| Crystal | Space group | Method | Remark | Magnetic moment [μB per formula unit] |
|---|---|---|---|---|
| olivine LiFeAsO4 | Pnma | HSE06 | other calculations of this phase find no net moment | 4.00 |